Simulation summary

tetragonal Al₂As₂Ga₃Sb₃ (I4̄m2) / DFT-HSE06 / volume of the unit cell 529.6 Å³ / number of formula units Z 2 / volume per atom 26.48 Å³
LaMn2Ga2C (P4/mmm) / DFT-r2SCAN / volume of the unit cell 96.60 Å³ / number of atoms in the cell 6
NbVCl6 (Fm-3m) / LDA+U / volume of the unit cell (Z = 4) 874.8 Å³
MgHgSiGeAs4 (I-4) / PET-OMat-S (machine-learned potential) / volume of the unit cell 404.1 Å³ / number of formula units Z 2 / volume per atom 25.26 Å³